Calculated properties

Q: What does r2SCAN give for Ga4Pd3RhY2 (P-4m2, no. 115)?
A: The electronic density of states at the Fermi level N(EF) is 0.57 per eV per atom.

Task: estimate the r2SCAN result for BiIn2Y5 (I4/mcm, no. 140).
Answer: electronic density of states at the Fermi level N(EF) 0.69 per eV per atom

Q: What does r2SCAN give for CoY2Sb (P21/m, no. 11)?
A: The electronic density of states at the Fermi level N(EF) is 0.58 per eV per atom.

Q: What does r2SCAN give for Rh4B3 (R-3m)?
A: The electronic density of states at the Fermi level N(EF) is 0.43 per eV per atom.

Q: What does r2SCAN give for Pt6RuTa2 (C2/m, no. 12)?
A: The electronic density of states at the Fermi level N(EF) is 0.56 per eV per atom.

Q: What does r2SCAN give for Zn5PtLa2 (Cmcm, no. 63)?
A: The electronic density of states at the Fermi level N(EF) is 0.55 per eV per atom.

Task: estimate the r2SCAN result for BiPd14Mn (P4/mmm, no. 123).
Answer: electronic density of states at the Fermi level N(EF) 1.04 per eV per atom

Q: What does r2SCAN give for Mn5Zr2B4 (Fmmm, no. 69)?
A: The electronic density of states at the Fermi level N(EF) is 0.45 per eV per atom.